{"compound": "Na3PuBr6", "space_group": "R3", "method": "r²SCAN+rVV10", "energy above hull [meV/atom]": 24, "cohesive energy [eV/atom]": 3.43, "density [g/cm³]": 4.28, "formation energy with spin-orbit coupling [eV/atom]": -1.817}